| crystal | space group | system | method | result |
|---|---|---|---|---|
| HfScTi₂P₂ | P4mm | - | r2SCAN+SOC | DOS near EF (about ±0.4 eV) 0.551 states/eV per atom; mixing energy relative to ScTiP and HfTiP in the P4/nmm structure -2.525 meV atom⁻¹ |
| Ni5Ir2Zn | Fmm2 | - | DFT (r2SCAN) | average atomic basin volume of nickel from Bader analysis 10.6 Å³; average atomic basin volume of iridium from Bader analysis 16.0 Å³; average atomic basin volume of zinc from Bader analysis 10.4 Å³ |
| Ag₂FeGeSe₄ | Pmn2₁ | at 300 K | DFT (r2SCAN) | cubic anharmonic force as a percentage of the harmonic force at classical thermal displacements 24; percent of heat-carrying phonon scattering due to four-phonon processes 21; coherence contribution to lattice thermal conductivity in percent 13 |
| Sc₂CuAl₃ | Pmm2 | - | DFT (r2SCAN) | electric field gradient (EFG) Vzz at copper nuclei 4.39 ×10²¹ V/m²; asymmetry parameter η of the Cu EFG tensor 0.25; Cu quadrupolar coupling constant CQ (absolute value) 23.4 MHz; highest Cu NQR frequency 11.8 MHz |